{"formula": "MgRh3In2", "sg": "P-3m1", "case": "(10-10) surface, 7.7 Å film", "xc": "r²SCAN+SOC", "surface formation energy [J/m2]": 1.9}
{"formula": "Nb3HC2O", "sg": "P-3m1, trigonal", "case": "(0001) facet", "xc": "r²SCAN", "surface formation energy [J/m2]": 0.0}
{"formula": "Si3Y", "sg": "I4/mmm, tetragonal", "case": "(101) facet", "xc": "r²SCAN", "surface formation energy [J/m2]": 0.9}
{"formula": "V9Fe3Ga4", "sg": "Pm", "case": "(122) surface", "xc": "r²SCAN", "surface formation energy [J/m2]": 2.2}